## ordered Hf$_{0.75}$Zr$_{0.25}$S$_{1.5}$Se$_{0.5}$ (space group C2/m)
r2SCAN+rVV10 results
⟨d⟩ from the Zr site to its 6 NNs: 2.567 Å